Simulation summary

At the GGA-PBE level, HfWN<sub>2</sub> [P-6m2] shows a formation energy of -0.88 eV/atom. According to r²SCAN+U, MnF<sub>4</sub> [Pna2<sub>1</sub>] has a formation energy of -2.43 eV/atom. In experiments on MnF4 (phase not stated), the formation enthalpy is -1108 kJ/mol (298 K). According to PET-OMat-S (machine-learned potential), WMoC [R3m] has a formation energy of -0.06 eV/atom. According to r²SCAN+rVV10, TbBiTe<sub>3</sub> [C2/m] has a formation energy of -0.91 eV/atom.